DFT results

Task: estimate the DFT-r2SCAN result for Ba3Zn2Sn7 (Cmmm).
Answer: interband ε2 (3 eV) 14 and interband ε2 (5 eV) 4.5

Q: What does DFT-r2SCAN give for tetragonal ordered MgIn4.5Ga0.5 (P4/mmm)?
A: The interband ε2 (3 eV) is 4.1 and the interband ε2 (5 eV) is 0.93.

Q: What does DFT-r2SCAN give for tetragonal VMn5Al4 (P4/mmm)?
A: The interband ε2 (3 eV) is 16 and the interband ε2 (5 eV) is 7.1.

Task: estimate the DFT-r2SCAN result for cubic NiSbP (P213).
Answer: interband ε2 (0.5 eV) 18, interband ε2 (0.75 eV) 23, interband ε2 (1 eV) 30, interband ε2 (1.25 eV) 32, interband ε2 (1.5 eV) 37 and interband ε2 (2 eV) 41

Task: estimate the DFT-r2SCAN result for CrNi7 (P4/mmm).
Answer: interband ε2 (0.5 eV) 68, interband ε2 (0.75 eV) 60, interband ε2 (1 eV) 62, interband ε2 (1.25 eV) 45, interband ε2 (1.5 eV) 36 and interband ε2 (2 eV) 31

Task: estimate the DFT-r2SCAN result for hexagonal Y2Ni12Si7 (P-6).
Answer: interband ε2 (0.5 eV) 94, interband ε2 (0.75 eV) 65, interband ε2 (1 eV) 45, interband ε2 (1.25 eV) 27, interband ε2 (1.5 eV) 22 and interband ε2 (2 eV) 15

Q: What does DFT-r2SCAN give for CaPdSi2 (Immm)?
A: The interband ε2 (3 eV) is 11 and the interband ε2 (5 eV) is 7.8.

Task: estimate the DFT-r2SCAN result for cubic TiTaMoCo (F-43m).
Answer: interband ε2 (0.5 eV) 42, interband ε2 (0.75 eV) 53, interband ε2 (1 eV) 59, interband ε2 (1.25 eV) 45, interband ε2 (1.5 eV) 36 and interband ε2 (2 eV) 31

Task: estimate the DFT-r2SCAN result for tetragonal V2CoIr (P4/mmm).
Answer: interband ε2 (3 eV) 25 and interband ε2 (5 eV) 8.6

Q: What does DFT-r2SCAN give for tetragonal Zr2NbBi (P4/mmm)?
A: The interband ε2 (3 eV) is 18 and the interband ε2 (5 eV) is 11.

Q: What does DFT-r2SCAN give for cubic Er3Ni6Ga2 (Im-3m)?
A: The interband ε2 (0.5 eV) is 91, the interband ε2 (0.75 eV) is 67, the interband ε2 (1 eV) is 35, the interband ε2 (1.25 eV) is 26, the interband ε2 (1.5 eV) is 27 and the interband ε2 (2 eV) is 26.

Q: What does DFT-r2SCAN give for tetragonal NiPtIn4 (P4/mmm)?
A: The interband ε2 (3 eV) is 15 and the interband ε2 (5 eV) is 5.9.

Q: What does DFT-r2SCAN give for orthorhombic La2Pd (Pnma)?
A: The interband ε2 (3 eV) is 8.8 and the interband ε2 (5 eV) is 7.2.

Q: What does DFT-r2SCAN give for orthorhombic La2Pd2Ge3 (Cmcm)?
A: The interband ε2 (0.5 eV) is 37, the interband ε2 (0.75 eV) is 28, the interband ε2 (1 eV) is 27, the interband ε2 (1.25 eV) is 25, the interband ε2 (1.5 eV) is 15 and the interband ε2 (2 eV) is 19.

Task: estimate the DFT-r2SCAN result for cubic Ti7NbN8 (Fm-3m).
Answer: interband ε2 (3 eV) 1.8 and interband ε2 (5 eV) 5.6

Task: estimate the DFT-r2SCAN result for hexagonal TaCo (P63/mmc).
Answer: interband ε2 (0.5 eV) 69, interband ε2 (0.75 eV) 59, interband ε2 (1 eV) 54, interband ε2 (1.25 eV) 47, interband ε2 (1.5 eV) 36 and interband ε2 (2 eV) 27

Task: estimate the DFT-r2SCAN result for monoclinic Y4PtSe2S (P2/m).
Answer: interband ε2 (0.5 eV) 48, interband ε2 (0.75 eV) 30, interband ε2 (1 eV) 16, interband ε2 (1.25 eV) 9.1, interband ε2 (1.5 eV) 5.9 and interband ε2 (2 eV) 4.6

Q: What does DFT-r2SCAN give for modified-fluorite ruthenium dioxide?
A: The interband ε2 (0.5 eV) is 57, the interband ε2 (0.75 eV) is 47, the interband ε2 (1 eV) is 32, the interband ε2 (1.25 eV) is 24, the interband ε2 (1.5 eV) is 19 and the interband ε2 (2 eV) is 7.5.

Q: What does DFT-r2SCAN give for orthorhombic V7Al (Cmmm)?
A: The interband ε2 (3 eV) is 25 and the interband ε2 (5 eV) is 8.0.

Q: What does DFT-r2SCAN give for rhombohedral Er4YAl15 (R-3m)?
A: The interband ε2 (0.5 eV) is 71, the interband ε2 (0.75 eV) is 47, the interband ε2 (1 eV) is 40, the interband ε2 (1.25 eV) is 32, the interband ε2 (1.5 eV) is 33 and the interband ε2 (2 eV) is 32.

Q: What does DFT-r2SCAN give for monoclinic Y2IrCu (P21/m)?
A: The interband ε2 (3 eV) is 12 and the interband ε2 (5 eV) is 6.0.

Task: estimate the DFT-r2SCAN result for PaPd6Tl (P4/mmm).
Answer: interband ε2 (0.5 eV) 19, interband ε2 (0.75 eV) 32, interband ε2 (1 eV) 27, interband ε2 (1.25 eV) 27, interband ε2 (1.5 eV) 32 and interband ε2 (2 eV) 30

Task: estimate the DFT-r2SCAN result for tetragonal CaSc2Mg (P4mm).
Answer: interband ε2 (3 eV) 6.5 and interband ε2 (5 eV) 4.0

Q: What does DFT-r2SCAN give for rhombohedral Li6AuSn (R-3m)?
A: The interband ε2 (0.5 eV) is 42, the interband ε2 (0.75 eV) is 18, the interband ε2 (1 eV) is 13, the interband ε2 (1.25 eV) is 15, the interband ε2 (1.5 eV) is 22 and the interband ε2 (2 eV) is 15.